| Formula | Symmetry | Method | Result |
|---|---|---|---|
| K2MgZrO4 | C2/m | r²SCAN | volumetric mass density 3.91 g/cm^3; ΔE vs. competing phases 44 meV per atom; cohesive energy of the solid 5.28 eV/atom |
| ScMgH4 | P4/mmm, no. 123 | r2SCAN+rVV10 | minimum plasma energy over polarizations 3.70 eV; total solar absorptance of a smooth, flat surface 54 %; localised surface plasmon Q factor (−ε1/ε2) for 633 nm light 0.38; spectral reflectance at 633 nm 40 % |